{"compound": "Ir2P(110) (Fm-3m) grown on Ti2O3(01-12) (R-3c)", "method": "r²SCAN+rVV10", "work of separation [J/m²]": 2.13, "shortest distance across [Å]": 2.15, "contact potential [eV]": 2.23}
{"compound": "Ba2ZnAs2(010) (Ibam) grown on MgO(100) (Fm-3m)", "method": "r²SCAN+rVV10", "work of separation [J/m²]": 0.49, "shortest distance across [Å]": 2.98, "interface dipole [eV]": -0.08}
{"compound": "InSb(110) (F-43m) grown on Ga2AsP(100) (P-4m2) [zincblende (110)], lattice match 3", "method": "r²SCAN+rVV10", "work of separation [J/m²]": 0.876, "shortest distance across [Å]": 2.52, "interface dipole [eV]": -0.486}
{"compound": "Fm-3m CaF2(111) on Fm-3m CaO(100)", "method": "r²SCAN+rVV10", "work of separation [J/m²]": 0.704, "shortest distance across [Å]": 2.32, "interface dipole [eV]": 0.578}
{"compound": "Cmcm Pd3Te2(010) on Fm-3m KCl(100)", "method": "r²SCAN+rVV10", "remark": "this method failed a lab check: work of separation", "work of separation [J/m²]": 0.382}
{"compound": "NiGe(011) covered by Ru(0001)", "method": "r²SCAN+rVV10", "remark": "this method failed its lab check", "work of separation [J/m²]": 3.21, "work of adhesion (at most twice the metal's surface energy) [J/m²]": 3.21, "contact angle [degrees]": 91}
{"compound": "P-3m1 HfTe2(0001) on Fm-3m Cu(110), fit 4", "method": "r²SCAN+rVV10", "work of separation [J/m²]": 1.13, "shortest distance across [Å]": 2.51, "contact potential [eV]": 0.418}
{"compound": "I-4 Ni3P(100) on C2/c Li3TaO4(001)", "method": "r²SCAN+rVV10", "remark": "this method failed a lab check: work of separation", "work of separation [J/m²]": 1.30}
{"compound": "RbHoS2(10-14) (R-3m) grown on SrS2(112) (I4/mcm)", "method": "r²SCAN+rVV10", "work of separation [J/m²]": 0.640, "shortest distance across [Å]": 2.78, "interface dipole [eV]": -0.616}
{"compound": "MoSi2(110) covered by Cd(0001)", "method": "r²SCAN+rVV10", "work of separation [J/m²]": 1.37, "work of adhesion (at most twice the metal's surface energy) [J/m²]": 0.92, "contact angle [degrees]": 0, "spacing [Å]": 2.64}
{"compound": "Ti3O(0001) (P-31c) grown on SnSe2(0001) (P-3m1)", "method": "r²SCAN+rVV10", "remark": "this method failed a lab check: work of separation", "work of separation [J/m²]": 3.78}
{"compound": "BL NbS2", "method": "r²SCAN+rVV10", "remark": "this method failed a lab check: work of separation", "work of separation [J/m²]": 0.367}
{"compound": "Pnma NiGe(101) on P63/mmc Pt2Si3(0001)", "method": "r²SCAN+rVV10", "work of separation [J/m²]": 2.75, "shortest distance across [Å]": 2.23, "contact potential [eV]": 0.37}
{"compound": "BaF2(110) (Fm-3m) grown on YNiSb(100) (F-43m), lattice match 3", "method": "r²SCAN+rVV10", "work of separation [J/m²]": 0.688, "shortest distance across [Å]": 2.05, "interface dipole [eV]": -1.94}
{"compound": "ZnAl2Se4(100) (I-4) grown on Ba3As2O8(01-15) (R-3m)", "method": "r²SCAN+rVV10", "work of separation [J/m²]": 0.47, "shortest distance across [Å]": 1.79, "interface dipole [eV]": 0.73}
{"compound": "P-3m1 Mg3Sb2(0001) on R-3c FeBO3(0001)", "method": "r²SCAN+rVV10", "work of separation [J/m²]": 1.72, "shortest distance across [Å]": 1.94}
{"compound": "Fm-3m Th(111) on P63/mmc MoTe2(0001)", "method": "r²SCAN+rVV10", "remark": "this method failed a lab check: work of separation", "work of separation [J/m²]": 1.16}
{"compound": "PrHg(110) (Pm-3m) grown on Au(111) (Fm-3m)", "method": "r²SCAN+rVV10", "work of separation [J/m²]": 2.48, "shortest distance across [Å]": 2.85, "contact potential [eV]": -1.84}
{"compound": "P63mc GaN(10-10) on Pnma Zr3N4(100)", "method": "r²SCAN+rVV10", "work of separation [J/m²]": 1.91, "shortest distance across [Å]": 1.98, "interface dipole [eV]": -7.55e-05}
{"compound": "CdSe(11-20) (P63mc) grown on SrMoO4(112) (I41/a)", "method": "r²SCAN+rVV10", "work of separation [J/m²]": 0.53, "shortest distance across [Å]": 2.28, "interface dipole [eV]": 0.26}
{"compound": "SmSI(0001) (R-3m) grown on GaAs(110) (F-43m)", "method": "r²SCAN+rVV10", "work of separation [J/m²]": 0.199, "shortest distance across [Å]": 3.81, "interface dipole [eV]": -0.196}
{"compound": "PbSe(100) (Fm-3m) grown on KLaS2(0001) (R-3m), lattice match 3", "method": "r²SCAN+rVV10", "work of separation [J/m²]": 0.222, "shortest distance across [Å]": 3.14, "interface dipole [eV]": 0.932}
{"compound": "Fm-3m Pd(110) on P63mc BeO(11-20), fit 3", "method": "r²SCAN+rVV10", "remark": "this method failed a lab check: work of separation", "work of separation [J/m²]": 0.942}
{"compound": "LaFeO3(001) (Pnma) grown on Si3N4(10-10) (P63/m)", "method": "r²SCAN+rVV10", "work of separation [J/m²]": 2.69, "shortest distance across [Å]": 1.65, "interface dipole [eV]": -2.54}